Ba$_{4}$SnTeBr$_{2}$ (P2/m) by r²SCAN+rVV10 => λ at the reflectance dip 440 nm, R$_{min}$ at the reflectivity dip 18 %
Ag$_{2}$ScAlTe$_{4}$ (I$\bar{4}$) by r²SCAN+rVV10 => density of states effective mass for electrons 0.84 m0, effective density of states in the conduction band at 300 K 1.9e+19 cm⁻³, energy distance from the lowest conduction band to the next 0.38 eV, effective hole mass 3.1 m0, hole DOS effective mass 6.7 m0, valence-band effective DOS at 300 K 4.3e+20 cm⁻³